Calculated properties

Mg5CdO6 [C2/m, No. 12], chlorine replacing oxygen, 8j, frac. coords. 0.24 0.18 0.24 by r2SCAN with HSE06 band edges → donor level (0/+) above Ev 4.53 eV, donor ionization energy (0/+) 0.03 eV
Mg3HgS4 [P-43m] by ensemble Monte Carlo (on r2SCAN's valleys corrected by HSE06) → electron velocity roll-off from the peak field Ep to 2E_p 22 %, electron peak velocity v_peak 1.70 10⁷ cm/s, electric field to reach 90% of the maximum electron drift velocity 100 kV/cm, longitudinal electron mobility (∥ E, Monte Carlo) 220 cm2/V·s, field E_peak of maximum electron drift velocity 140 kV/cm, ensemble-averaged electron energy at a field strength of 100 kV/cm 0.140 eV